Calculations on BaAg2Ge2 (I4/mmm) with DFT-r2SCAN yield a n(Ge 4p) per atom summed over filled states of 3.4 and an occupied Ge 4p band center relative to the Fermi level of -2.41 eV.

Calculations on Pt5SiBi (P4/mmm) with DFT-r2SCAN yield a n(Pt 5d) per atom summed over filled states of 9.0, an occupied Pt 5d band center relative to the Fermi level of -3.53 eV, a n(Si 3p) per atom summed over filled states of 2.8, an occupied Si 3p band center relative to the Fermi level of -5.47 eV, a n(Bi 6s) per atom summed over filled states of 1.8 and an occupied Bi 6s band center relative to the Fermi level of -11.35 eV.

Calculations on NdNi2B2C (I4/mmm) with DFT-r2SCAN yield a n(Nd 5d) per atom summed over filled states of 2.1, an occupied Nd 5d band center relative to the Fermi level of -3.68 eV, a n(Ni 3d) per atom summed over filled states of 8.8, an occupied Ni 3d band center relative to the Fermi level of -2.38 eV, a n(B 2p) per atom summed over filled states of 2.6 and an occupied B 2p band center relative to the Fermi level of -4.70 eV.

With DFT-r2SCAN, we obtain for Ni3Sb2 (Ibam) a n(Ni 3d) per atom summed over filled states of 8.9, an occupied Ni 3d band center relative to the Fermi level of -1.93 eV, a n(Sb 5s) per atom summed over filled states of 1.7, an occupied Sb 5s band center relative to the Fermi level of -9.94 eV, a n(Sb 5p) per atom summed over filled states of 3.5 and an occupied Sb 5p band center relative to the Fermi level of -4.12 eV.

Calculations on KAg2PSe3S (Cm) with r2SCAN+rVV10 yield a n(K 3p) per atom summed over filled states of 6.0, an occupied K 3p band centre relative to the VBM of -14.02 eV, a n(Ag 4d) per atom summed over filled states of 9.9, an occupied Ag 4d band centre relative to the VBM of -3.95 eV, a n(P 3p) per atom summed over filled states of 2.9 and a n(Se 4p) per atom summed over filled states of 4.7.

Calculations on ZrRhGa5 (P4/mmm) with DFT-r2SCAN yield a n(Zr 4d) per atom summed over filled states of 3.3, an occupied Zr 4d band center relative to the Fermi level of -2.97 eV, a n(Rh 4d) per atom summed over filled states of 8.4, an occupied Rh 4d band center relative to the Fermi level of -3.48 eV, a n(Ga 4s) per atom summed over filled states of 1.0 and an occupied Ga 4s band center relative to the Fermi level of -7.17 eV.

Calculations on Sr3Au3Zn8 (C2/m) with DFT-r2SCAN yield a n(Au 5d) per atom summed over filled states of 9.8, an occupied Au 5d band center relative to the Fermi level of -4.78 eV, a n(Zn 3d) per atom summed over filled states of 10 and an occupied Zn 3d band center relative to the Fermi level of -7.46 eV.

With r2SCAN+rVV10, we obtain for LaYTe3 (Pnma) a n(La 5d) per atom summed over filled states of 1.9, a n(La 4f) per atom summed over filled states of 0.2, an occupied La 4f band centre relative to the VBM of -1.66 eV, a n(Y 4d) per atom summed over filled states of 1.8, a n(Te 5s) per atom summed over filled states of 1.7 and an occupied Te 5s band centre relative to the VBM of -10.69 eV.

Calculations on RhPd4Pt5 (P4/mmm) with DFT-r2SCAN yield a n(Rh 4d) per atom summed over filled states of 8.1, an occupied Rh 4d band center relative to the Fermi level of -2.90 eV, a n(Pd 4d) per atom summed over filled states of 9.2, an occupied Pd 4d band center relative to the Fermi level of -2.80 eV, a n(Pt 5d) per atom summed over filled states of 8.9 and an occupied Pt 5d band center relative to the Fermi level of -3.25 eV.

With r2SCAN+rVV10, we obtain for C12H20BPSi (P21) a n(Si 3p) per atom summed over filled states of 2.0, an occupied Si 3p band centre relative to the VBM of -3.85 eV, a n(B 2p) per atom summed over filled states of 2.8, an occupied B 2p band centre relative to the VBM of -1.33 eV, a n(C 2p) per atom summed over filled states of 3.3 and an occupied C 2p band centre relative to the VBM of -4.05 eV.

Calculations on Ba2SrGe12O27 (C2) with DFT-r2SCAN yield a n(Ba 5p) per atom summed over filled states of 5.9, an occupied Ba 5p band centre relative to the VBM of -9.93 eV, a n(Ge 4s) per atom summed over filled states of 0.6, an occupied Ge 4s band centre relative to the VBM of -7.16 eV, a n(Ge 4p) per atom summed over filled states of 1.0 and an occupied Ge 4p band centre relative to the VBM of -3.99 eV.

With DFT-r2SCAN, we obtain for Ba2Zn4SnGe3 (P-4m2) a n(Ba 5p) per atom summed over filled states of 6.0, an occupied Ba 5p band center relative to the Fermi level of -13.69 eV, a n(Zn 3d) per atom summed over filled states of 10, an occupied Zn 3d band center relative to the Fermi level of -7.59 eV, a n(Sn 5s) per atom summed over filled states of 1.7 and an occupied Sn 5s band center relative to the Fermi level of -7.34 eV.

With r2SCAN+rVV10, we obtain for YAuTe2 (Amm2) a n(Y 4d) per atom summed over filled states of 2.0, a n(Au 5d) per atom summed over filled states of 9.6, an occupied Au 5d band center relative to the Fermi level of -4.42 eV, a n(Te 5s) per atom summed over filled states of 1.8, an occupied Te 5s band center relative to the Fermi level of -11.29 eV and a n(Te 5p) per atom summed over filled states of 4.5.

With DFT-r2SCAN, we obtain for UPtGe (Pnma) a n(Ge 4s) per atom summed over filled states of 1.3, an occupied Ge 4s band center relative to the Fermi level of -9.13 eV, a n(Ge 4p) per atom summed over filled states of 2.8 and an occupied Ge 4p band center relative to the Fermi level of -3.31 eV.

With r2SCAN+rVV10, we obtain for Cs2Na12Te7 (P-6) a n(Cs 5p) per atom summed over filled states of 6.0, an occupied Cs 5p band centre relative to the VBM of -8.30 eV, a n(Te 5s) per atom summed over filled states of 1.8, an occupied Te 5s band centre relative to the VBM of -9.42 eV, a n(Te 5p) per atom summed over filled states of 5.3 and an occupied Te 5p band centre relative to the VBM of -0.89 eV.

With r2SCAN+rVV10, we obtain for C2H8CuMoN2O4 (P21/c) a n(Mo 4d) per atom summed over filled states of 3.5, an occupied Mo 4d band centre relative to the VBM of -4.63 eV, a n(C 2p) per atom summed over filled states of 2.9, an occupied C 2p band centre relative to the VBM of -5.73 eV, a n(O 2p) per atom summed over filled states of 4.8 and an occupied O 2p band centre relative to the VBM of -3.10 eV.

With DFT-r2SCAN, we obtain for LaIrSi (P213) a n(Si 3p) per atom summed over filled states of 2.8 and an occupied Si 3p band center relative to the Fermi level of -3.22 eV.

With DFT-r2SCAN, we obtain for layered perovskite Na2Eu2Ti3O10 a n(O 2p) per atom summed over filled states of 4.9 and an occupied O 2p band center relative to the Fermi level of -2.50 eV.

Calculations on BiPdF6 (Fm-3m) with DFT-r2SCAN yield a n(Bi 6s) per atom summed over filled states of 1.7, an occupied Bi 6s band center relative to the Fermi level of -8.37 eV, a n(Bi 6p) per atom summed over filled states of 0.9, an occupied Bi 6p band center relative to the Fermi level of -5.76 eV, a n(Pd 4d) per atom summed over filled states of 7.9 and an occupied Pd 4d band center relative to the Fermi level of -2.96 eV.

With r2SCAN+rVV10, we obtain for Ba2ZnPN (P21/m) a n(N 2p) per atom summed over filled states of 4.7 and an occupied N 2p band centre relative to the VBM of -1.30 eV.

Calculations on NbTeSe (R3m) with r2SCAN+rVV10 yield a n(Se 4p) per atom summed over filled states of 4.3 and an occupied Se 4p band center relative to the Fermi level of -3.30 eV.

With DFT-r2SCAN, we obtain for Pt2Cu (Cmcm) a n(Pt 5d) per atom summed over filled states of 9.0, an occupied Pt 5d band center relative to the Fermi level of -3.23 eV, a n(Cu 3d) per atom summed over filled states of 9.7 and an occupied Cu 3d band center relative to the Fermi level of -2.30 eV.

Calculations on Tl2Mn3F8 (C2/m) with r2SCAN+U yield a n(F 2p) per atom summed over filled states of 5.7 and an occupied F 2p band centre relative to the VBM of -4.49 eV.

With DFT-r2SCAN, we obtain for Y5Sc3S8 (R-3m) a n(Y 4d) per atom summed over filled states of 2.2, a n(Sc 3d) per atom summed over filled states of 1.9, an occupied Sc 3d band center relative to the Fermi level of -3.37 eV, a n(S 3p) per atom summed over filled states of 4.7 and an occupied S 3p band center relative to the Fermi level of -5.60 eV.